First-principles data

K5AsS4Br2 in Amm2 was studied in r2SCAN+rVV10, where its quadrupole coupling size (Br) equals 40.5 MHz and its highest NQR line (Br) equals 20.3 MHz.

MnCmO4 in I4_1/amd was studied in r2SCAN+U, where its quadrupole coupling size (O) equals 4.98 MHz and its highest NQR line (O) equals 1.49 MHz.

SrCoZr2N4 in Cmcm was studied in r2SCAN, where its quadrupole coupling size (Co) equals 31.8 MHz, its highest NQR line (Co) equals 6.18 MHz, its field gradient Vzz (Zr) equals 2.77 ×10²¹ V/m², its field gradient's asymmetry (Zr) equals 0.27, its quadrupole coupling size (Zr) equals 11.8 MHz and its highest NQR line (Zr) equals 3.49 MHz.

Within r2SCAN, Ca2LaNi4Ga2 in C2/m is found to have a quadrupole coupling size (La) of 68.6 MHz, a highest NQR line (La) of 14.6 MHz, a field gradient Vzz (Ga) of 10.1 ×10²¹ V/m², a field gradient's asymmetry (Ga) of 0.26, a quadrupole coupling size (Ga) of 41.6 MHz and a highest NQR line (Ga) of 21.0 MHz.